- RhBi2 (space group C2/m): r²SCAN+rVV10 energy above hull (E_hull) 56 meV/atom, cohesive energy 3.82 eV/atom, density of states at the Fermi level 0.51 per eV per atom, unrenormalized Sommerfeld coefficient γ0 3.57 mJ/(mol K²), volumetric mass density 11.55 g/cm3, formation energy E_f calculated with spin–orbit coupling (SOC) -0.124 eV/atom [measured: RhBi2 (α, P21/c): density 11.86 g/cm³ (pycnometric)]
- ScHfIr (space group Pnma): r2SCAN energy above hull (E_hull) 0.0 meV/atom, cohesive energy 6.71 eV/atom, density of states at the Fermi level 0.88 per eV per atom, unrenormalized Sommerfeld coefficient γ0 6.24 mJ/(mol K²), volumetric mass density 11.5 g/cm3, formation energy E_f calculated with spin–orbit coupling (SOC) -0.875 eV/atom
- Sr2YPtO6 (space group P21/c): r2SCAN energy above hull (E_hull) 0.0 meV/atom, cohesive energy 5.53 eV/atom, density of states at the Fermi level 0.46 per eV per atom, unrenormalized Sommerfeld coefficient γ0 10.9 mJ/(mol K²), volumetric mass density 6.69 g/cm3, formation energy E_f calculated with spin–orbit coupling (SOC) -2.506 eV/atom
- Pd3Pt7Cu2 (space group P2/m): r2SCAN energy above hull (E_hull) 96 meV/atom, cohesive energy 5.00 eV/atom, density of states at the Fermi level 1.27 per eV per atom, unrenormalized Sommerfeld coefficient γ0 35.8 mJ/(mol K²), volumetric mass density 16.83 g/cm3, formation energy E_f calculated with spin–orbit coupling (SOC) -0.009 eV/atom
- Zn8GaAl6 (space group P-3): r2SCAN energy above hull (E_hull) 120 meV/atom, cohesive energy 2.29 eV/atom, density of states at the Fermi level 0.33 per eV per atom, unrenormalized Sommerfeld coefficient γ0 11.6 mJ/(mol K²), volumetric mass density 5.19 g/cm3
- ThSb2 (thorium diantimonide) (space group P4/nmm): r²SCAN+rVV10 energy above hull (E_hull) 0.0 meV/atom, cohesive energy 4.91 eV/atom, density of states at the Fermi level 0.34 per eV per atom, unrenormalized Sommerfeld coefficient γ0 2.37 mJ/(mol K²), volumetric mass density 8.93 g/cm3, formation energy E_f calculated with spin–orbit coupling (SOC) -0.940 eV/atom
- La7AsN5 (space group Cmcm): r2SCAN energy above hull (E_hull) 9 meV/atom, cohesive energy 5.64 eV/atom, density of states at the Fermi level 0.28 per eV per atom, unrenormalized Sommerfeld coefficient γ0 8.7 mJ/(mol K²), volumetric mass density 6.81 g/cm3
- Pd3Pt2Zn2 (space group C2/m): r2SCAN energy above hull (E_hull) 49 meV/atom, cohesive energy 4.17 eV/atom, density of states at the Fermi level 0.54 per eV per atom, unrenormalized Sommerfeld coefficient γ0 8.96 mJ/(mol K²), volumetric mass density 13.69 g/cm3, formation energy E_f calculated with spin–orbit coupling (SOC) -0.357 eV/atom
- ordered LaGa1.5Al1.5 (space group P-6m2): r2SCAN energy above hull (E_hull) 43 meV/atom, cohesive energy 3.97 eV/atom, density of states at the Fermi level 0.31 per eV per atom, unrenormalized Sommerfeld coefficient γ0 2.96 mJ/(mol K²), volumetric mass density 5.38 g/cm3
- TiTaSi (space group P-62m): r2SCAN energy above hull (E_hull) 24 meV/atom, cohesive energy 6.43 eV/atom, density of states at the Fermi level 0.59 per eV per atom, unrenormalized Sommerfeld coefficient γ0 4.17 mJ/(mol K²), volumetric mass density 9.09 g/cm3, formation energy E_f calculated with spin–orbit coupling (SOC) -0.654 eV/atom
- Ba2MnGaSe5 (space group Cmc21): r²SCAN+rVV10 energy above hull (E_hull) 68 meV/atom, cohesive energy 4.18 eV/atom, density of states at the Fermi level 0.26 per eV per atom, unrenormalized Sommerfeld coefficient γ0 5.58 mJ/(mol K²), volumetric mass density 5.34 g/cm3
- PdZr6N4 (space group Cmcm): r2SCAN energy above hull (E_hull) 21 meV/atom, cohesive energy 6.78 eV/atom, density of states at the Fermi level 0.37 per eV per atom, unrenormalized Sommerfeld coefficient γ0 9.7 mJ/(mol K²), volumetric mass density 7.46 g/cm3
- GdSiBr (space group P-3m1): r²SCAN+rVV10 energy above hull (E_hull) 0.0 meV/atom, cohesive energy 4.90 eV/atom, density of states at the Fermi level 0.23 per eV per atom, unrenormalized Sommerfeld coefficient γ0 1.65 mJ/(mol K²), volumetric mass density 5.90 g/cm3
- ThTcCl (space group R-3m): r²SCAN+rVV10 energy above hull (E_hull) 0.0 meV/atom, cohesive energy 5.94 eV/atom, density of states at the Fermi level 0.64 per eV per atom, unrenormalized Sommerfeld coefficient γ0 4.56 mJ/(mol K²), volumetric mass density 7.85 g/cm3, formation energy E_f calculated with spin–orbit coupling (SOC) -1.163 eV/atom
- Ni3RuB2 (space group C2/m): r2SCAN energy above hull (E_hull) 80 meV/atom, cohesive energy 5.64 eV/atom, density of states at the Fermi level 0.67 per eV per atom, unrenormalized Sommerfeld coefficient γ0 9.48 mJ/(mol K²), volumetric mass density 8.86 g/cm3
- VCrFe14 (space group Cmmm): r2SCAN energy above hull (E_hull) 30 meV/atom, cohesive energy 4.60 eV/atom, density of states at the Fermi level 0.45 per eV per atom, unrenormalized Sommerfeld coefficient γ0 16.8 mJ/(mol K²), volumetric mass density 7.78 g/cm3
- HfFe6P4 (space group P-6m2): r2SCAN energy above hull (E_hull) 40 meV/atom, cohesive energy 4.86 eV/atom, density of states at the Fermi level 0.18 per eV per atom, unrenormalized Sommerfeld coefficient γ0 4.8 mJ/(mol K²), volumetric mass density 8.15 g/cm3, formation energy E_f calculated with spin–orbit coupling (SOC) -0.510 eV/atom
- Na2FeNiAs2 (space group P-4m2): r2SCAN energy above hull (E_hull) 0.0 meV/atom, cohesive energy 3.29 eV/atom, density of states at the Fermi level 0.73 per eV per atom, unrenormalized Sommerfeld coefficient γ0 10.26 mJ/(mol K²), volumetric mass density 4.74 g/cm3
- W2Mn3Si (space group R-3m): r2SCAN energy above hull (E_hull) 50 meV/atom, cohesive energy 5.19 eV/atom, density of states at the Fermi level 0.56 per eV per atom, unrenormalized Sommerfeld coefficient γ0 7.98 mJ/(mol K²), volumetric mass density 12.21 g/cm3, formation energy E_f calculated with spin–orbit coupling (SOC) -0.131 eV/atom
- Ca3CuGa3Ge2 (space group P-62m): r2SCAN energy above hull (E_hull) 48 meV/atom, cohesive energy 3.48 eV/atom, density of states at the Fermi level 0.19 per eV per atom, unrenormalized Sommerfeld coefficient γ0 4.05 mJ/(mol K²), volumetric mass density 4.93 g/cm3
- ZnGa12Al6 (space group R-3): r2SCAN energy above hull (E_hull) 95 meV/atom, cohesive energy 2.91 eV/atom, density of states at the Fermi level 0.39 per eV per atom, unrenormalized Sommerfeld coefficient γ0 17.3 mJ/(mol K²), volumetric mass density 5.03 g/cm3
- Y5ZrP6 (space group C2/m): r2SCAN energy above hull (E_hull) 4 meV/atom, cohesive energy 5.70 eV/atom, density of states at the Fermi level 0.17 per eV per atom, unrenormalized Sommerfeld coefficient γ0 4.8 mJ/(mol K²), volumetric mass density 4.54 g/cm3
- KAgBr3 (space group R-3c): r²SCAN+rVV10 energy above hull (E_hull) 9 meV/atom, cohesive energy 2.71 eV/atom, density of states at the Fermi level 0.26 per eV per atom, unrenormalized Sommerfeld coefficient γ0 3.10 mJ/(mol K²), volumetric mass density 4.38 g/cm3
- Sr3Mn2RuO9 (space group P-3m1): r²SCAN+U energy above hull (E_hull) 11 meV/atom, density of states at the Fermi level 0.09 per eV per atom, unrenormalized Sommerfeld coefficient γ0 3.3 mJ/(mol K²), volumetric mass density 5.87 g/cm3
- Ca5Zn2In (space group I4/mcm): r2SCAN energy above hull (E_hull) 0.0 meV/atom, cohesive energy 2.29 eV/atom, density of states at the Fermi level 0.68 per eV per atom, unrenormalized Sommerfeld coefficient γ0 12.88 mJ/(mol K²), volumetric mass density 3.05 g/cm3
- Mn2N (dimanganese nitride) (space group C2/m): r2SCAN energy above hull (E_hull) 4 meV/atom, cohesive energy 4.24 eV/atom, density of states at the Fermi level 0.30 per eV per atom, unrenormalized Sommerfeld coefficient γ0 2.13 mJ/(mol K²), volumetric mass density 6.21 g/cm3 [measured: Mn2N (phase not stated): density 6.51 g/cm³ (X-ray)]
- La2CuZnAl6 (space group P4mm): r2SCAN energy above hull (E_hull) 0.0 meV/atom, cohesive energy 3.98 eV/atom, density of states at the Fermi level 0.19 per eV per atom, unrenormalized Sommerfeld coefficient γ0 4.5 mJ/(mol K²), volumetric mass density 4.74 g/cm3
- LaPt4Ga (space group Cmmm): r2SCAN energy above hull (E_hull) 0.0 meV/atom, cohesive energy 5.90 eV/atom, density of states at the Fermi level 0.27 per eV per atom, unrenormalized Sommerfeld coefficient γ0 3.78 mJ/(mol K²), volumetric mass density 14.89 g/cm3, formation energy E_f calculated with spin–orbit coupling (SOC) -0.946 eV/atom
- Zr4AlPN2 (space group P-6m2): r2SCAN energy above hull (E_hull) 114 meV/atom, cohesive energy 6.33 eV/atom, density of states at the Fermi level 0.28 per eV per atom, unrenormalized Sommerfeld coefficient γ0 5.36 mJ/(mol K²), volumetric mass density 5.90 g/cm3
- Sc2ZrZn5 (space group Amm2): r2SCAN energy above hull (E_hull) 82 meV/atom, cohesive energy 2.95 eV/atom, density of states at the Fermi level 0.54 per eV per atom, unrenormalized Sommerfeld coefficient γ0 10.24 mJ/(mol K²), volumetric mass density 6.10 g/cm3
- ordered Zr1.5Ti0.5Zn (space group P4/mmm): r2SCAN energy above hull (E_hull) 18 meV/atom, cohesive energy 4.31 eV/atom, density of states at the Fermi level 0.71 per eV per atom, unrenormalized Sommerfeld coefficient γ0 5.04 mJ/(mol K²), volumetric mass density 6.51 g/cm3
- Pd5PbSb (space group P4/mmm): r2SCAN energy above hull (E_hull) 22 meV/atom, cohesive energy 4.06 eV/atom, density of states at the Fermi level 0.39 per eV per atom, unrenormalized Sommerfeld coefficient γ0 6.44 mJ/(mol K²), volumetric mass density 11.44 g/cm3, formation energy E_f calculated with spin–orbit coupling (SOC) -0.344 eV/atom